compound, space group, theory, result
Ni3Rh, Pm-3m, r²SCAN, unit cell volume (Z = 1) 46.18 Å³
rhombohedral PdFe, R-3m, MACE-MPA-0 (machine-learned potential), unit cell volume (hexagonal axes) 84.51 Å³; number of atoms in the cell 6
Cs2Ba2Te3, I213, r2SCAN+rVV10, conventional cell volume (28 atoms) 1219 Å³; volume per atom 43.52 Å³
monoclinic Zr2Nb2Fe4As3P, Pm, r²SCAN, unit-cell volume 169.3 Å³; number of formula units Z 1; volume per atom 14.11 Å³
trigonal RuNi3Si2, P-3m1, PET-OMat-S (machine-learned potential), conventional cell volume 68.85 Å³; number of atoms in the cell 6
trigonal Ta2SeS3, P-3m1, r²SCAN, unit-cell volume 254.8 Å³; number of formula units Z 2
triclinic SiGe, P1, GFN1-xTB (tight binding), unit cell volume 169.0 Å³; number of formula units Z 4; volume per atom 21.13 Å³
cubic Ba2LaBiO6, Fm-3m, r2SCANh, unit-cell volume 685.6 Å³; number of atoms in the cell 40
tetragonal SrAuZnGa2, I-4m2, r²SCAN, volume of the unit cell 207.9 Å³; number of formula units Z 2
BiSbTe3, Pmn21, r2SCAN+D4, unit cell volume (20 atoms) 698.1 Å³; volume per atom 34.90 Å³
monoclinic Al2C4As2N2H16S7, C2/c, r2SCAN+rVV10, volume of the conventional unit cell (Z = 4) 1709 Å³; volume per atom 12.95 Å³
arsenopyrite-type RuAsS, -, HSE06, volume of the unit cell (Z = 4) 190.8 Å³
rhombohedral Ga3AlO6, R3, PBEsol, cell volume V (hexagonal axes) 281.6 Å³; number of formula units Z 3
CdBeS2, I-42d, r²SCAN, conventional cell volume (16 atoms) 304.6 Å³; volume per atom 19.04 Å³
monoclinic CaB2N2H10, C2, r2SCAN+rVV10, unit cell volume (Z = 2) 239.4 Å³; volume per atom 7.980 Å³
Mg3BeAs2O, P4/mmm, MACE-MPA-0 (machine-learned potential), unit cell volume 129.8 Å³; number of atoms in the cell 7